Computed values

## BaSr4Ca3 (space group P4/nmm, no. 129)
r2SCAN results
Vzz at the Ba nucleus: 0.79 ×10²¹ V/m²
EFG asymmetry parameter η at the Ba site: 0.01
magnitude of CQ(Ba): 4.49 MHz
max. NQR freq. (Ba): 2.24 MHz

## SrLaInO4 (space group Pca21), Li on Sr's site, in the growth that favours it most
r2SCAN with HSE06 band edges results
defect formation energy at mid-gap: 0.81 eV